First-principles data

With r2SCAN, we obtain for IrPdSi (space group P4/nmm) a computed band gap of 0.0 eV. Calculations on Ga₂In₂P₃As (space group Cmm2) (Cmm2-ordered) with GW (G0W0 from PBE) yield a computed band gap of 1.3 eV. Calculations on Ge (space group P43212) with HSE06 yield a computed band gap of 0.9 eV. With HSE06, we obtain for Sc₄RuCo (space group I422) (P = 2 GPa) a computed band gap of 0.0 eV. With HSE06, we obtain for LaMnOTe₂ (space group C2/m) a computed band gap of 0.0 eV. Calculations on BaCu2HfS4 (space group I222) with HSE06 yield a computed band gap of 2.4 eV. Calculations on wurtzite-kesterite Cu₂ZnSiS₄ (+2.4% (100) biaxial strain) with WC yield a computed band gap of 1.4 eV. Measurements on unstrained Cu2ZnSiS4 (wurtz-stannite, Pmn21) find a band gap of 2.97 eV (300 K, indirect). With r2SCAN, we obtain for Ba₄Zr₃O₁₀ (space group I4/mmm) a computed band gap of 3.7 eV. With r2SCAN, we obtain for Ta₂MnFe (space group Fm3̄m) a computed band gap of 0.0 eV. Calculations on MgHgZn2S3Se (space group Cm) with r²SCAN+rVV10 yield a computed band gap of 1.6 eV. With HSE06, we obtain for Cm₂Cl₃ (space group C2/m) a computed band gap of 1.3 eV. With SCAN0, we obtain for Na₃TeF (space group Pm3̄m) (uniaxially strained by +1.2% along [111]) a computed band gap of 4.3 eV. With PBEsol, we obtain for the (111) surface of La6NiSn2 (space group Fm-3m) (11.7 Å film) a computed band gap of 0.0 eV. With r2SCAN, we obtain for Ca4Au5Si3 (space group Cm) a computed band gap of 0.0 eV. Calculations on NbPdPt (space group I4mm) with r²SCAN+rVV10 yield a computed band gap of 0.0 eV. Calculations on PtS₂ (space group P6₃mc) with HSE06+D3(BJ) yield a computed band gap of 1.5 eV. Measurements on PtS2 (P-3m1) find a band gap of 0.95 eV. Calculations on B3N2P (space group I-4m2) (+0.75% biaxial strain in the (110) plane) with GFN1-xTB (tight binding) yield a computed band gap of 3.1 eV. With HSE06, we obtain for In₈N₃As₄Bi (space group P3m1) a computed band gap of 0.0 eV. Calculations on ordered RuGe₀.₅Sn₀.₅(110) (space group P4/mmm) (slab thickness = 6.5 Å) with HSE06 yield a computed band gap of 0.0 eV. With HSE06, we obtain for TlErCr₂O₈ (space group P3̄m1) (remark: 4f levels left out) a computed band gap of 3.9 eV. With HSE06, we obtain for K₃VSe₄ (space group P2₁2₁2₁) a computed band gap of 2.2 eV. Calculations on Nb₁₆Co₁₆GaGe₁₅ (space group P4̄2m) with PBEsol yield a computed band gap of 0.0 eV. Calculations on PdPo (space group P63/mmc) with r2SCAN yield a computed band gap of 0.0 eV. With r²SCAN+U, we obtain for CeCoPa₂O₈ (space group P2/m) a computed band gap of 1.7 eV. Calculations on Ag₃F₈ (space group P2₁/c) with HSE06 yield a computed band gap of 2.4 eV. With r2SCAN, we obtain for WCrP2 (space group Pmc21) a computed band gap of 0.0 eV. With r2SCAN, we obtain for Cs3TaS4 (space group I-43m) a computed band gap of 3.1 eV. With HSE06, we obtain for Rb₃Ag₂NiCl₉ (space group P3̄m1) a computed band gap of 0.0 eV. Calculations on Cs₆Au₂H₃Cl (space group C2/m) with r²SCAN+rVV10 yield a computed band gap of 1.5 eV. With HSE06, we obtain for PbCdNiO₄ (space group Imma) a computed band gap of 1.2 eV. Calculations on Tl₂WO₆ (space group P2/c) with HSE06 yield a computed band gap of 2.4 eV. Calculations on KNaTiF₆ (space group P312) with WC yield a computed band gap of 5.1 eV.